First-principles data

Q: What does r2SCAN+U give for CrGe2O6 (Amm2)?
A: The unit cell volume (36 atoms) is 338.4 Å³.

Task: estimate the DFT (PBEsol) result for EuAg4Sn (F-43m).
Answer: cell volume 484.7 Å³, number of atoms in the cell 24 and volume per atom 20.19 Å³

Q: What does DFT (PBEsol) give for B1 P1 Ru2 Sc1 (Cmcm)?
A: The volume of the unit cell (20 atoms) is 279.0 Å³.

Q: What does r2SCAN+rVV10 give for ZrCl$_{4}$ (zirconium tetrachloride) (Fdd2)?
A: The volume of the unit cell is 1026 Å³ and the number of atoms in the cell is 40.

Task: estimate the PET-MAD-S 1.6 (machine-learned potential) result for Li8 Po3 Te1 (Pm$\bar{3}$m).
Answer: volume of the unit cell (Z = 1) 295.0 Å³ and volume per atom 24.59 Å³

Task: estimate the DFT (PBEsol) result for B1 lithium chloride.
Answer: cell volume 130.5 Å³ and number of formula units Z 4

Q: What does r2SCAN meta-GGA give for La2Pd3Si (Pmm2)?
A: The unit cell volume is 133.8 Å³ and the number of atoms in the cell is 6.

Task: estimate the PET-OMat-S (machine-learned potential) result for Pb2 S2 Se1 Zn1 (Cm) (remark: doubtful: the cell's symmetry or starting geometry may have kept it from a lower structure).
Answer: conventional cell volume 300.5 Å³ and number of formula units Z 2

Q: What does r2SCAN meta-GGA give for Li2 Nb1 O4 V1 (P6$_{3}$/mmc)?
A: The unit cell volume (16 atoms) is 146.6 Å³ and the volume per atom is 9.160 Å³.

Q: What does r2SCAN+D3(BJ) give for Al3 Ga1 S1 Se1 Te2 (Cm)?
A: The volume of the unit cell is 441.2 Å³, the number of formula units Z is 2 and the volume per atom is 27.58 Å³.

Q: What does DFT-LDA give for LiAg2Au (Fmmm)?
A: The unit cell volume (Z = 4) is 246.3 Å³.

Q: What does optB86b-vdW give for C2 Hf1 Si1 (P3m1)?
A: The conventional cell volume (8 atoms) is 105.1 Å³ and the volume per atom is 13.14 Å³.

Task: estimate the SevenNet-0 (machine-learned potential) result for K1 S3 Se1 Te1 Y3 (P$\bar{6}$).
Answer: unit cell volume 377.3 Å³ and number of atoms in the cell 9

Q: What does r2SCAN+U give for Sr9FeO10 (C2/m)?
A: The unit-cell volume (Z = 2) is 676.8 Å³.

Task: estimate the DFT (PBEsol) result for Ni1 Pt1 S2 (Pmmm).
Answer: volume of the conventional unit cell (4 atoms) 66.93 Å³

Q: What does r2SCAN meta-GGA give for Pd8 Sn1 (I4/mmm)?
A: The unit cell volume (18 atoms) is 277.7 Å³ and the volume per atom is 15.43 Å³.

Task: estimate the r2SCAN meta-GGA result for C18 Hf36 Ni1 Si17 (P$\bar{6}$m2).
Answer: volume of the conventional unit cell 1114 Å³ and number of atoms in the cell 72

Task: estimate the rVV10 result for Cu1 Hg1 O6 Se2 (P2$_{1}$/c).
Answer: unit cell volume 604.4 Å³ and number of atoms in the cell 40

Task: estimate the r2SCAN meta-GGA result for Ag8 Ba1 Pd4 (I4/mmm).
Answer: unit-cell volume (26 atoms) 486.7 Å³

Q: What does r2SCANh give for Ag16UHfTa14O48 (R3)?
A: The volume of the unit cell (hexagonal axes) is 2933 Å³, the number of atoms in the cell is 240 and the volume per atom is 12.22 Å³.

Task: estimate the optB88-vdW result for Al3 N1 P2 (P3m1).
Answer: unit cell volume 105.0 Å³ and number of formula units Z 1

Task: estimate the DFT (PBE) result for ordered Hf$_{0.6}$Zr$_{0.2}$Ti$_{0.2}$N (Imm2).
Answer: cell volume (20 atoms) 228.3 Å³

Q: What does r2SCAN+rVV10 give for Ag1 Al1 Be1 Cd1 S4 (I$\bar{4}$)?
A: The unit-cell volume is 317.3 Å³ and the number of formula units Z is 2.

Task: estimate the PET-OMAD-S (machine-learned potential) result for Al1 Au1 Pd2 (P4/mmm).
Answer: unit cell volume 59.14 Å³, number of atoms in the cell 4 and volume per atom 14.79 Å³